Computed values

amorphous Sc$_{0.4}$O$_{0.6}$, substitutional phosphorus on the scandium site (PSc)
functional: hybrid DFT (HSE06)
remark: this method missed its lab check; a learned potential made the glass
spread (1σ) across sites of the vertical defect level above E$_v$ for charge +1 to +2: 0.40 eV
spread (1σ) across sites of the vertical defect level above E$_v$ for charge +1 to 0: 0.27 eV
spread (1σ) across sites of the vertical defect level above E$_v$ for charge 0 to +1: 0.32 eV
spread (1σ) across sites of the vertical defect level above E$_v$ for charge -1 to 0: 0.45 eV

amorphous Si$_{0.3333}$O$_{0.6667}$, substitutional osmium on the silicon site (OsSi)
functional: hybrid DFT (HSE06)
remark: this method missed its lab check; a learned potential made the glass; HSE06 spreads holes too much in silica
spread (1σ) across sites of the vertical defect level above E$_v$ for charge +2 to +1: 0.38 eV
spread (1σ) across sites of the vertical defect level above E$_v$ for charge +1 to 0: 0.21 eV
spread (1σ) across sites of the vertical defect level above E$_v$ for charge 0 to +1: 0.33 eV
spread (1σ) across sites of the vertical defect level above E$_v$ for charge 0 to -1: 0.31 eV
spread (1σ) across sites of the vertical defect level above E$_v$ for charge -1 to 0: 0.09 eV
spread (1σ) across sites of the vertical defect level above E$_v$ for charge -2 to -1: 0.75 eV

amorphous HfAl2O5, Sn on Hf's site
functional: hybrid DFT (HSE06)
remark: this method missed its lab check; a learned potential made the glass
spread (1σ) across sites of the vertical defect level above E$_v$ for charge 0 to -1: 0.04 eV
spread (1σ) across sites of the vertical defect level above E$_v$ for charge -1 to 0: 0.17 eV
spread (1σ) across sites of the vertical defect level above E$_v$ for charge -1 to -2: 0.12 eV
spread (1σ) across sites of the vertical defect level above E$_v$ for charge -2 to -1: 0.54 eV

amorphous La$_{0.4}$O$_{0.6}$, substitutional germanium on the lanthanum site (GeLa)
functional: hybrid DFT (HSE06)
remark: this method missed its lab check; a learned potential made the glass
spread (1σ) across sites of the vertical defect level above E$_v$ for charge 0 to +1: 0.74 eV
spread (1σ) across sites of the vertical defect level above E$_v$ for charge 0 to -1: 0.44 eV
spread (1σ) across sites of the vertical defect level above E$_v$ for charge -1 to 0: 0.39 eV